Simulation summary

Ca$_2$In$_5$Sn (space group #55) | r2SCAN meta-GGA | volume of the unit cell 414.2 Å³ | number of atoms in the cell 16
Bi$_2$RuO$_6$ (space group #136) | r2SCAN meta-GGA | volume of the unit cell 249.1 Å³ | number of atoms in the cell 18
Au$_5$Sn (space group #155) | r2SCAN meta-GGA | volume of the unit cell (hexagonal axes) 331.6 Å³ | number of atoms in the cell 18
LiRuN (space group P63mc) | DFT (PBE) | volume of the unit cell 76.50 Å³ | number of formula units Z 2
Ga$_2$Al$_2$P$_3$As (space group #156) | r²SCANh | volume of the unit cell 166.9 Å³ | number of formula units Z 1 | volume per atom 20.86 Å³
Mg$_3$Ta$_2$O$_8$ (space group #88) | HSE06 hybrid DFT | volume of the unit cell 1181 Å³ | number of atoms in the cell 104 | volume per atom 11.36 Å³
NaTl-type NaIn | PBE+D3(BJ) | volume of the unit cell (Z = 8) 387.8 Å³
Sn$_{29}$Si$_5$ (space group #216) | r2SCAN meta-GGA | volume of the unit cell 5096 Å³ | number of formula units Z 4 | volume per atom 37.47 Å³
HfTi$_4$N$_6$ (space group #63) | r2SCAN meta-GGA | volume of the unit cell (44 atoms) 441.8 Å³ | volume per atom 10.04 Å³
SrSm$_2$BeO$_5$ (space group #40) | r2SCAN meta-GGA | volume of the unit cell 884.2 Å³ | number of atoms in the cell 72 | volume per atom 12.28 Å³
α-silver gallium oxide | DFT (PBEsol) | volume of the unit cell (hexagonal axes, Z = 3) 143.3 Å³
CsTaB$_2$O$_6$ (space group #38) | r2SCAN meta-GGA | volume of the unit cell 292.4 Å³ | number of atoms in the cell 20
PdNiF6 (space group R-3) | r2SCAN meta-GGA | volume of the unit cell (hexagonal axes, Z = 3) 279.3 Å³
Cu$_7$Pb (space group #225) | vdW-DF2 | volume of the unit cell 483.3 Å³ | number of atoms in the cell 32
ZnPbHg$_4$S$_2$Se$_4$ (space group #8) | HSE06 hybrid DFT | volume of the unit cell (24 atoms) 683.1 Å³
InAl$_3$As$_4$ (space group #1) | r2SCAN meta-GGA | volume of the unit cell (8 atoms) 193.1 Å³
Hf$_5$Ge$_2$Si$_3$O$_{20}$ (space group #82) | r2SCAN meta-GGA | volume of the unit cell 1196 Å³ | number of formula units Z 4
YScZr$_6$Cu$_4$ (space group #107) | PET-OMat-S (machine-learned potential) | volume of the unit cell 479.3 Å³ | number of atoms in the cell 24
NiRhTe (space group #216) | WC | volume of the unit cell 208.9 Å³ | number of atoms in the cell 12
KO3Cl phase II (space group R3m) | r2SCAN meta-GGA | volume of the unit cell (hexagonal axes, Z = 3) 238.7 Å³
CsLiTa$_2$O$_6$ (space group #225) | DFT (PBEsol) | volume of the unit cell (40 atoms) 520.4 Å³
ScNbGe (space group #139) | r2SCAN meta-GGA | volume of the unit cell 226.4 Å³ | number of atoms in the cell 12 | volume per atom 18.87 Å³
TiWCu4 (space group F-43m) | PET-OMat-S (machine-learned potential) | volume of the unit cell 318.2 Å³ | number of atoms in the cell 24
CsCu$_3$SSe (space group #156) | r2SCAN meta-GGA | volume of the unit cell (6 atoms) 170.8 Å³
Ag$_6$GeSi$_2$O$_9$ (space group #19) | r2SCAN meta-GGA | volume of the unit cell (Z = 4) 981.4 Å³ | volume per atom 13.63 Å³
Li3CuI4 (space group P-43m) | r2SCAN meta-GGA | volume of the unit cell 250.5 Å³ | number of atoms in the cell 8
Tl$_2$CeP$_2$S$_7$ (space group #14) | r²SCAN+rVV10 | volume of the unit cell (48 atoms) 1205 Å³ | volume per atom 25.10 Å³
MgRh3B2 (space group P6/mmm) | r2SCAN meta-GGA | volume of the unit cell (Z = 1) 74.94 Å³
L12 Fe$_3$Pt (space group #221) | PBE+D3 | volume of the unit cell 50.52 Å³ | number of formula units Z 1
potassium hexahydroxoplumbate(IV) (K$_2$Pb(OH)$_6$) (space group #148) | r²SCAN+rVV10 | volume of the unit cell (hexagonal axes) 477.9 Å³ | number of formula units Z 3
PbCdSe2 (space group Pmc21) | PET-OMat-S (machine-learned potential) | volume of the unit cell (8 atoms) 273.9 Å³
C$_{15}$H$_{16}$O$_5$ (space group #2) | r²SCAN+rVV10 | volume of the unit cell 633.6 Å³ | number of atoms in the cell 72 | volume per atom 8.800 Å³